Simulation summary

| crystal | symmetry | theory | density [g/cm3] |
|---|---|---|---|
| orthorhombic U2CrN3 | Immm | r²SCAN | 12.2 |